DFT results

Pb5SSe2Te2 in R-3m was studied in DFT (PBEsol), where its modulus of rigidity (Hill average) equals 29.10 GPa, its VRH-averaged elastic modulus E equals 73.33 GPa, its single-crystal elastic constant C11 equals 88.24 GPa, its single-crystal elastic constant C12 equals 25.74 GPa and its single-crystal elastic constant C13 equals 39.71 GPa.
Within PET-OMat-S (machine-learned potential), Ir4MnTa3 in Cmmm is found to have a modulus of rigidity (Hill average) of 104.8 GPa, a VRH-averaged elastic modulus E of 272.5 GPa, a Voigt-Reuss-Hill Poisson ratio ν_VRH of 0.300, an aggregate compressional wave velocity VP of 4.465 km s⁻¹, a polycrystalline transverse sound velocity of 2.387 km s⁻¹ and a Debye temperature ΘD from the average sound velocity of 318.9 K.
Within PET-OMat-S (machine-learned potential), AgCu2Pt2 in I4mm is found to have a modulus of rigidity (Hill average) of 54.97 GPa, a VRH-averaged elastic modulus E of 148.0 GPa, a single-crystal elastic constant C11 of 254.3 GPa, a single-crystal elastic constant C12 of 106.1 GPa, a single-crystal elastic constant C13 of 138.6 GPa and a single-crystal elastic constant C33 of 179.3 GPa.
Within SevenNet-l3i5 (machine-learned potential), Mo2B3 in Imm2 is found to have a modulus of rigidity (Hill average) of 127.8 GPa, a VRH-averaged elastic modulus E of 335.9 GPa, a Voigt-Reuss-Hill Poisson ratio ν_VRH of 0.315, an aggregate compressional wave velocity VP of 7.922 km s⁻¹, a polycrystalline transverse sound velocity of 4.120 km s⁻¹ and a Debye temperature ΘD from the average sound velocity of 639.3 K.
Within DFT (PBEsol), IrPSi in Pmn21 is found to have a modulus of rigidity (Hill average) of 125.0 GPa, a VRH-averaged elastic modulus E of 312.1 GPa, an ω_max(Γ) of the simulation cell of 502.9 cm⁻¹, a Voigt-Reuss-Hill Poisson ratio ν_VRH of 0.248, an aggregate compressional wave velocity VP of 6.340 km s⁻¹ and a polycrystalline transverse sound velocity of 3.671 km s⁻¹.
Within PET-MAD-S 1.6 (machine-learned potential), AgAlBr3F in P1 is found to have a modulus of rigidity (Hill average) of 3.65 GPa, a VRH-averaged elastic modulus E of 9.36 GPa, a Voigt-Reuss-Hill Poisson ratio ν_VRH of 0.281, an aggregate compressional wave velocity VP of 1.836 km s⁻¹, a polycrystalline transverse sound velocity of 1.013 km s⁻¹ and a Debye temperature ΘD from the average sound velocity of 107.4 K.
Within MACE-MPA-0 (machine-learned potential), AsSe2Tl in R3m is found to have a modulus of rigidity (Hill average) of 13.96 GPa, a VRH-averaged elastic modulus E of 36.01 GPa, a single-crystal elastic constant C11 of 54.04 GPa, a single-crystal elastic constant C12 of 21.52 GPa, a single-crystal elastic constant C13 of 18.98 GPa and a single-crystal elastic constant C33 of 35.81 GPa.
Within SevenNet-0 (machine-learned potential), Ge2Si2TaW in Cm is found to have a modulus of rigidity (Hill average) of 53.41 GPa, a VRH-averaged elastic modulus E of 145.0 GPa, a Voigt-Reuss-Hill Poisson ratio ν_VRH of 0.357, an aggregate compressional wave velocity VP of 4.832 km s⁻¹, a polycrystalline transverse sound velocity of 2.277 km s⁻¹ and a Debye temperature ΘD from the average sound velocity of 307.9 K.
SnPt2S2Se4 in Cm was studied in rVV10, where its modulus of rigidity (Hill average) equals 24.84 GPa, its VRH-averaged elastic modulus E equals 62.50 GPa and its Voigt-Reuss-Hill Poisson ratio ν_VRH equals 0.258.
CrAs2 in P63/mmc was studied in r2SCAN meta-GGA, where its modulus of rigidity (Hill average) equals 48.81 GPa, its VRH-averaged elastic modulus E equals 127.2 GPa, its single-crystal elastic constant C11 equals 135.6 GPa, its single-crystal elastic constant C12 equals 84.94 GPa, its single-crystal elastic constant C13 equals 60.90 GPa and its single-crystal elastic constant C33 equals 325.9 GPa.
Within PET-OMat-S (machine-learned potential), CuNi2Sn in Pmmn is found to have a modulus of rigidity (Hill average) of 46.46 GPa, a VRH-averaged elastic modulus E of 126.3 GPa, a relative energy E_rel (reference: Fm-3m structure) of -7.07 meV/atom, a Voigt-Reuss-Hill Poisson ratio ν_VRH of 0.360, an aggregate compressional wave velocity VP of 4.757 km s⁻¹ and a polycrystalline transverse sound velocity of 2.227 km s⁻¹.
Within MACE-MPA-0 (machine-learned potential), CuV4 in Fmmm (12 GPa) is found to have a modulus of rigidity (Hill average) of 55.83 GPa, a VRH-averaged elastic modulus E of 154.9 GPa, a Voigt-Reuss-Hill Poisson ratio ν_VRH of 0.387, an aggregate compressional wave velocity VP of 6.500 km s⁻¹, a polycrystalline transverse sound velocity of 2.788 km s⁻¹ and a Debye temperature ΘD from the average sound velocity of 405.7 K.
Within MACE-MPA-0 (machine-learned potential), Hg4Zn4Se7S in P1 is found to have a modulus of rigidity (Hill average) of 17.94 GPa, a VRH-averaged elastic modulus E of 47.90 GPa, an ω_max(Γ) of the simulation cell of 265.4 cm⁻¹, an E_mix (ref. HgZnS2 and HgZnSe2, both Pna21) of 2.130 meV/atom, a Voigt-Reuss-Hill Poisson ratio ν_VRH of 0.335 and an aggregate compressional wave velocity VP of 3.352 km s⁻¹.
Within SevenNet-l3i5 (machine-learned potential), S4ScY3 in Pm-3m is found to have a modulus of rigidity (Hill average) of 30.54 GPa, a VRH-averaged elastic modulus E of 82.83 GPa, an ω_max(Γ) of the simulation cell of 321.0 cm⁻¹, a Voigt-Reuss-Hill Poisson ratio ν_VRH of 0.356, an aggregate compressional wave velocity VP of 5.528 km s⁻¹ and a polycrystalline transverse sound velocity of 2.615 km s⁻¹.
Within PET-OMAD-S (machine-learned potential), GaIn3Pt4 in I4/mmm (remark: doubtful: this method may have relaxed the cell to another structure than the given one) is found to have a modulus of rigidity (Hill average) of 14.74 GPa and a VRH-averaged elastic modulus E of 42.85 GPa.
AlAs2GaInSb in Cm was studied in DFT (PBEsol), where its modulus of rigidity (Hill average) equals 29.58 GPa, its VRH-averaged elastic modulus E equals 75.60 GPa, its ω_max(Γ) of the simulation cell equals 341.7 cm⁻¹, its E_mix (ref. InGa2As2Sb and InAl2As2Sb, both Cm) equals 7.911 meV/atom, its Voigt-Reuss-Hill Poisson ratio ν_VRH equals 0.278 and its estimated Vickers hardness (empirical correlation) equals 4.467 GPa.
Within GAM, CdMg3PbSeTe4 in Cm is found to have a modulus of rigidity (Hill average) of 8.05 GPa, a VRH-averaged elastic modulus E of 22.14 GPa, a Voigt-Reuss-Hill Poisson ratio ν_VRH of 0.374, an aggregate compressional wave velocity VP of 3.030 km s⁻¹ and a polycrystalline transverse sound velocity of 1.359 km s⁻¹.
Within PET-OMat-S (machine-learned potential), Na2Ag2ThS4 in C2/m is found to have a modulus of rigidity (Hill average) of 14.09 GPa, a VRH-averaged elastic modulus E of 36.51 GPa, a Voigt-Reuss-Hill Poisson ratio ν_VRH of 0.296, an aggregate compressional wave velocity VP of 3.161 km s⁻¹, a polycrystalline transverse sound velocity of 1.702 km s⁻¹ and a Debye temperature ΘD from the average sound velocity of 197.2 K.
AlBa2P2 in Cmc21 was studied in PET-OMat-S (machine-learned potential), where its modulus of rigidity (Hill average) equals 18.75 GPa, its VRH-averaged elastic modulus E equals 47.39 GPa, its Voigt-Reuss-Hill Poisson ratio ν_VRH equals 0.264, its aggregate compressional wave velocity VP equals 3.869 km s⁻¹, its polycrystalline transverse sound velocity equals 2.191 km s⁻¹ and its Debye temperature ΘD from the average sound velocity equals 231.1 K.
AsTi7 in I4/mmm was studied in PET-MAD-S 1.6 (machine-learned potential), where its modulus of rigidity (Hill average) equals 28.21 GPa, its VRH-averaged elastic modulus E equals 77.19 GPa, its single-crystal elastic constant C11 equals 105.6 GPa, its single-crystal elastic constant C12 equals 97.50 GPa, its single-crystal elastic constant C13 equals 82.07 GPa and its single-crystal elastic constant C33 equals 147.7 GPa.
Within PET-OMAD-S (machine-learned potential), Au3Lu2Y in P4/mmm is found to have a modulus of rigidity (Hill average) of 33.79 GPa, a VRH-averaged elastic modulus E of 90.52 GPa, a single-crystal elastic constant C11 of 133.6 GPa, a single-crystal elastic constant C12 of 73.56 GPa, a single-crystal elastic constant C13 of 73.73 GPa and a single-crystal elastic constant C33 of 136.2 GPa.
Br3ClCsOV in P1 was studied in rVV10, where its modulus of rigidity (Hill average) equals 5.64 GPa, its VRH-averaged elastic modulus E equals 14.81 GPa, its Voigt-Reuss-Hill Poisson ratio ν_VRH equals 0.312, its aggregate compressional wave velocity VP equals 2.294 km s⁻¹ and its polycrystalline transverse sound velocity equals 1.199 km s⁻¹.
Within SevenNet-0 (machine-learned potential), Al2Co3Sc in P4/mmm is found to have a modulus of rigidity (Hill average) of 64.67 GPa, a VRH-averaged elastic modulus E of 173.3 GPa, a single-crystal elastic constant C11 of 282.5 GPa, a single-crystal elastic constant C12 of 160.7 GPa, a single-crystal elastic constant C13 of 164.0 GPa and a single-crystal elastic constant C33 of 171.7 GPa.
YScRhNi in F-43m was studied in SevenNet-l3i5 (machine-learned potential), where its modulus of rigidity (Hill average) equals 22.08 GPa, its VRH-averaged elastic modulus E equals 62.14 GPa, its single-crystal elastic constant C11 equals 154.5 GPa, its single-crystal elastic constant C12 equals 89.83 GPa, its single-crystal elastic constant C44 equals 17.03 GPa and its Voigt-Reuss-Hill Poisson ratio ν_VRH equals 0.407.
Within MACE-MPA-0 (machine-learned potential), CdHgOSe in Pca21 is found to have a modulus of rigidity (Hill average) of 13.76 GPa, a VRH-averaged elastic modulus E of 38.51 GPa, a Voigt-Reuss-Hill Poisson ratio ν_VRH of 0.399, an aggregate compressional wave velocity VP of 3.305 km s⁻¹, a polycrystalline transverse sound velocity of 1.355 km s⁻¹ and a Debye temperature ΘD from the average sound velocity of 161.5 K.
wurtzite-kesterite AZTS was studied in PET-OMAD-S+D3(BJ) (machine-learned potential), where its modulus of rigidity (Hill average) equals 14.68 GPa, its VRH-averaged elastic modulus E equals 41.10 GPa, its Voigt-Reuss-Hill Poisson ratio ν_VRH equals 0.400, its aggregate compressional wave velocity VP equals 4.166 km s⁻¹, its polycrystalline transverse sound velocity equals 1.700 km s⁻¹ and its Debye temperature ΘD from the average sound velocity equals 205.8 K.
Co4Fe3Pt3 in P3m1 was studied in MACE-MPA-0 (machine-learned potential), where its modulus of rigidity (Hill average) equals 57.92 GPa, its VRH-averaged elastic modulus E equals 157.6 GPa, its single-crystal elastic constant C11 equals 298.4 GPa, its single-crystal elastic constant C12 equals 192.1 GPa, its single-crystal elastic constant C13 equals 111.1 GPa and its single-crystal elastic constant C33 equals 287.1 GPa.
Within PET-OMat-S (machine-learned potential), MgCuSe2 in Cm is found to have a modulus of rigidity (Hill average) of 8.25 GPa, a VRH-averaged elastic modulus E of 23.54 GPa, a Voigt-Reuss-Hill Poisson ratio ν_VRH of 0.427, an aggregate compressional wave velocity VP of 3.877 km s⁻¹, a polycrystalline transverse sound velocity of 1.387 km s⁻¹ and a Debye temperature ΘD from the average sound velocity of 163.1 K.
As3BGa2InP in Cm was studied in PET-OMat-S (machine-learned potential), where its modulus of rigidity (Hill average) equals 38.46 GPa, its VRH-averaged elastic modulus E equals 96.64 GPa, its ω_max(Γ) of the simulation cell equals 587.3 cm⁻¹, its E_mix (ref. InGa2BAs4 and InGa2BP4, both Cm) equals 10.73 meV/atom, its Voigt-Reuss-Hill Poisson ratio ν_VRH equals 0.257 and its estimated Vickers hardness (empirical correlation) equals 5.807 GPa.
Au2BaP2Sr in P-3m1 was studied in PET-OMAD-S (machine-learned potential), where its modulus of rigidity (Hill average) equals 39.83 GPa, its VRH-averaged elastic modulus E equals 99.58 GPa, its single-crystal elastic constant C11 equals 144.1 GPa, its single-crystal elastic constant C12 equals 46.38 GPa, its single-crystal elastic constant C13 equals 34.91 GPa and its single-crystal elastic constant C33 equals 93.30 GPa.
NTi3 in R-3c was studied in GFN1-xTB (tight binding), where its modulus of rigidity (Hill average) equals 66.72 GPa, its VRH-averaged elastic modulus E equals 178.6 GPa, its single-crystal elastic constant C11 equals 268.8 GPa, its single-crystal elastic constant C12 equals 143.5 GPa, its single-crystal elastic constant C13 equals 138.0 GPa and its single-crystal elastic constant C33 equals 283.9 GPa.
Sr3Ga2O6 in R-3c was studied in r2SCAN meta-GGA, where its modulus of rigidity (Hill average) equals 28.68 GPa, its VRH-averaged elastic modulus E equals 76.35 GPa, its single-crystal elastic constant C11 equals 149.2 GPa, its single-crystal elastic constant C12 equals 86.20 GPa and its single-crystal elastic constant C13 equals 35.40 GPa.